CaPtGa in P63/mmc
functional: r2SCAN
states at Fermi level with spin-orbit coupling: 0.59 per eV per atom

Ag2Ti4O9 in C2/m
functional: r2SCAN with spin–orbit coupling
undoped conductivity over relaxation time (best conducting, 900 K): 0.00014 ×10¹⁸ per Ω m s
undoped conductivity over relaxation time (second, 900 K): 6.9e-06 ×10¹⁸ per Ω m s
undoped conductivity over relaxation time (third, 900 K): 5e-07 ×10¹⁸ per Ω m s

MgInMoO₄ in Imma, orthorhombic
functional: r2SCAN+U
mean electron mass: 0.36 m_e

Ti₄Pd in I4/mmm, tetragonal
functional: r2SCAN
states at the Fermi level: 0.87 per eV per atom

Hf₂Au₆Ga in C2/m, monoclinic
functional: r2SCAN
colour CIELAB (L*): 77
colour CIELAB (a*): 2
colour CIELAB (b*): 2
colour CIELAB (C*): 2

TlGeVCl₆ in P312, trigonal
functional: r2SCAN+U+rVV10
net moment: 0.22 μB/atom

Zr₂FeIn₃ in P6₃/mmc, hexagonal
functional: SOGGA11
remark: not the ground state
energy of formation: -0.10 eV/atom

BaCdAs₂O₇ in P1̄, triclinic, at a temperature of 300 K
functional: r2SCAN
median free path (heat carriers): 12 nm
median speed (heat carriers): 2.0 km/s
median lifetime (heat carriers): 5.1 ps